Simulation summary

r2SCAN run on tetragonal intermetallic CuAgZnGa (space group #99) finished: ρλ figure of merit along the worst transport axis = 9.66 ×10⁻¹⁶ Ω m²
r2SCAN+rVV10 run on monoclinic strontium calcium lanthanum selenide Sr2CaLaSe4 (space group #10) finished: ρλ figure of merit along the worst transport axis = 38.1 ×10⁻¹⁶ Ω m²
r2SCAN run on orthorhombic intermetallic ZrNb3 (space group #63) finished: ρλ figure of merit along the worst transport axis = 8.33 ×10⁻¹⁶ Ω m²
r2SCAN run on MgGa12Al7 (space group R-3) finished: ρλ figure of merit along the worst transport axis = 12.2 ×10⁻¹⁶ Ω m²
r2SCAN run on La2CuAl (space group Imm2) finished: ρλ figure of merit along the worst transport axis = 18.4 ×10⁻¹⁶ Ω m²
r2SCAN run on tetragonal intermetallic La5IrIn (space group #123) finished: ρλ figure of merit along the worst transport axis = 39.6 ×10⁻¹⁶ Ω m²
r2SCAN run on Ag3ZnGa2 (space group Pmmn) finished: ρλ figure of merit along the worst transport axis = 12.8 ×10⁻¹⁶ Ω m²
r2SCAN run on Bi6AuO12 (space group R-3) finished: ρλ figure of merit along the worst transport axis = 87.8 ×10⁻¹⁶ Ω m², spin polarization of the current = -90 %
r2SCAN run on monoclinic europium ytterbium tantalum oxide Eu2YbTaO6 (space group #12) finished: ρλ figure of merit along the worst transport axis = 153 ×10⁻¹⁶ Ω m², spin polarization of the current = 100 %
r2SCAN run on orthorhombic intermetallic CaAuGa4 (space group #63) finished: ρλ figure of merit along the worst transport axis = 24.2 ×10⁻¹⁶ Ω m²
r2SCAN run on tetragonal intermetallic Sr2Pd4ZnIn3 (space group #115) finished: ρλ figure of merit along the worst transport axis = 30.0 ×10⁻¹⁶ Ω m²
r2SCAN run on monoclinic hafnium tantalum nitride HfTa3N6 (space group #11) finished: ρλ figure of merit along the worst transport axis = 97.6 ×10⁻¹⁶ Ω m²